Calculated properties

optB88-vdW gives SnHfSe3Te (P3m1) a unit cell volume of 169.2 Å³ and a number of formula units Z of 1.
MACE-MPA-0 (machine-learned potential) gives InScO3 (R32) a unit cell volume (hexagonal axes, Z = 6) of 379.4 Å³.
r2SCAN+SOC predicts that Nb2TaC3 (P4/nmm) has a unit cell volume of 134.4 Å³ and a number of formula units Z of 2.
r2SCAN gives In3Pd (Cmcm) a unit cell volume of 348.1 Å³, a number of atoms in the cell of 16 and a volume per atom of 21.76 Å³.
PET-OMat-S (machine-learned potential) gives SnGeSTe (R3m) a unit cell volume (hexagonal axes) of 325.8 Å³ and a number of atoms in the cell of 12.
PBEsol predicts that SnIn3Au2 (R3m) has a unit cell volume (hexagonal axes, 18 atoms) of 425.9 Å³ and a volume per atom of 23.66 Å³.
r2SCAN gives Sn2InCuBa (Imm2) a unit cell volume of 266.8 Å³, a number of formula units Z of 2 and a volume per atom of 26.68 Å³.
MACE-MPA-0+D3(BJ) (machine-learned potential) predicts that Bi2Au2KRb2Cs (Pm) has a unit cell volume (8 atoms) of 303.3 Å³ and a volume per atom of 37.92 Å³.